{"compound": "MgCN2", "space_group": "R-3m, No. 166", "system": "(11-20)-plane biaxial strain: +0.5%", "method": "HSE12s", "computed smallest direct gap [eV]": 5.944}
{"compound": "Ba3SnO5", "space_group": "P-43m", "system": "on the lattice of Ba3GeO5", "method": "evGW0@r2SCAN", "computed smallest direct gap [eV]": 2.954}
{"compound": "C10H14O4Pt", "space_group": "P-1, No. 2", "method": "HSE12", "computed smallest direct gap [eV]": 4.147, "hole mass (harmonic mean over directions) [m_e]": 2.168}
{"compound": "stannite ZnCu2SiTe4", "system": "-1.5% uniaxial deformation along [110]", "method": "HSE06", "computed smallest direct gap [eV]": 1.154, "measured": "unstrained ZnCu2SiTe4 (tetragonal, I-42m): band gap = 1.47 eV"}
{"compound": "PtK2S2", "space_group": "Immm, No. 71", "system": "(010)-plane biaxial strain: +3%", "method": "TASK", "computed smallest direct gap [eV]": 2.237}
{"compound": "Lu4SrBa2O9", "space_group": "R32, No. 155", "system": "under 20 GPa pressure", "method": "r²SCAN", "computed smallest direct gap [eV]": 3.673}
{"compound": "CdSb-type ZnAs", "system": "-2.4% uniaxial deformation along [010]", "method": "r²SCAN", "computed smallest direct gap [eV]": 1.044}
{"compound": "C4H9NO4Se", "space_group": "Pc", "system": "at 3 GPa", "method": "rVV10", "remark": "doubtful: the cell isn't fully relaxed", "computed smallest direct gap [eV]": 3.425}
{"compound": "C3H20N4S10", "space_group": "Fmm2, No. 42", "system": "under 1 GPa pressure", "method": "PBE0", "computed smallest direct gap [eV]": 3.231}
{"compound": "Ga2O3", "space_group": "Pnma, No. 62", "method": "r2SCANh", "computed smallest direct gap [eV]": 3.291, "measured": "Ga2O3 (β, C2/m): smallest direct gap = 4.9 eV (ARPES)"}
{"compound": "Hg2ZnMgTe4", "space_group": "I-42m, No. 121", "method": "B3LYP", "computed smallest direct gap [eV]": 1.178}
{"compound": "In4AlAs5", "space_group": "R3m", "system": "on the lattice of In4AlP5", "method": "GW (G0W0@r2SCAN)", "computed smallest direct gap [eV]": 1.421}
{"compound": "Ga2CuAgO4", "space_group": "P-6m2, No. 187", "method": "RS-DDH", "computed smallest direct gap [eV]": 3.252}
{"compound": "Ga3In3S2Te4", "space_group": "Cm, No. 8", "system": "2D form, 2-layer", "method": "HSE06+D3", "computed smallest direct gap [eV]": 1.946}
{"compound": "C2H6Br2SSe", "space_group": "P2_1/c, No. 14", "system": "under 1 GPa pressure", "method": "TASK", "computed smallest direct gap [eV]": 2.950}
{"compound": "NaAg2AlF6", "space_group": "R-3", "method": "r2SCAN0", "computed smallest direct gap [eV]": 5.869}
{"compound": "Al5As4Sb", "space_group": "R3m, No. 160", "method": "GGA-PBEsol", "computed smallest direct gap [eV]": 0.740}
{"compound": "S", "space_group": "Pnnm, No. 58", "system": "(001)-plane biaxial strain: -1.5%", "method": "HSE06+D3(BJ)", "computed smallest direct gap [eV]": 3.333}
{"compound": "ScGaCl6", "space_group": "C2", "method": "GGA-PBEsol", "computed smallest direct gap [eV]": 3.274}
{"compound": "HfCdO3", "space_group": "R-3, No. 148", "system": "keeping the MgHfO3 lattice", "method": "TASK", "computed smallest direct gap [eV]": 5.435}
{"compound": "CuSbSe2", "space_group": "Pnma, No. 62", "system": "keeping the CuSbS2 lattice", "method": "HSE06", "computed smallest direct gap [eV]": 1.684}
{"compound": "Sn2ZrHfS8", "space_group": "C2/m, No. 12", "system": "(001)-plane biaxial strain: -1.2%", "method": "r²SCAN", "computed smallest direct gap [eV]": 0.705}
{"compound": "C6H9N3S2", "space_group": "P2_1, No. 4", "method": "r2SCAN+D3(BJ)", "computed smallest direct gap [eV]": 2.298}
{"compound": "HgAgKS2", "space_group": "C2/m, No. 12", "system": "(010)-plane biaxial strain: -3%", "method": "GW (G0W0@HSE06)", "computed smallest direct gap [eV]": 1.524}
{"compound": "Ga2Al3P3Sb2", "space_group": "R3m", "method": "B3LYP", "computed smallest direct gap [eV]": 0.908}
{"compound": "GaInAu2Se2Te2", "space_group": "C2, No. 5", "method": "r2SCAN+rVV10", "computed smallest direct gap [eV]": 0.191}
{"compound": "CoAs2", "space_group": "P2_1/c, No. 14", "method": "HSE06", "computed smallest direct gap [eV]": 0.381, "measured": "band gap = 0.35 eV (thermal gap, approximate)"}
{"compound": "InZnCuSe3", "space_group": "Cm, No. 8", "method": "TASK", "computed smallest direct gap [eV]": 0.690}
{"compound": "PdCs2Te2", "space_group": "Immm, No. 71", "method": "HISS", "computed smallest direct gap [eV]": 2.271, "hole mass (harmonic mean over directions) [m_e]": 0.625}
{"compound": "AgCa2LiCl6", "space_group": "R3, No. 146", "method": "r²SCAN", "computed smallest direct gap [eV]": 4.355}
{"compound": "AlSF", "space_group": "Amm2, No. 38", "method": "r2SCAN+D4", "computed smallest direct gap [eV]": 3.712}
{"compound": "AuScBaTe3", "space_group": "Cmcm, No. 63", "method": "GGA-PBEsol", "computed smallest direct gap [eV]": 0.296}